DFT results

Crystal	Space group	Functional	Result
Au2Ca8Mg	C2/m	r2SCAN	nearest neighbours (Ca–Au) 3.09 Å; nearest neighbours (Ca–Mg) 3.42 Å
Y4AuCSb	Cmcm	r2SCAN	nearest neighbours (Y–C) 2.40 Å; nearest neighbours (Y–Au) 2.89 Å; nearest neighbours (Y–Sb) 3.04 Å
Ba2Ni	P42/mnm	r2SCAN	nearest neighbours (Ba–Ni) 3.09 Å
CeCoGeH	P4/nmm	r2SCAN	nearest neighbours (Co–Ge) 2.38 Å; nearest neighbours (Ce–H) 2.41 Å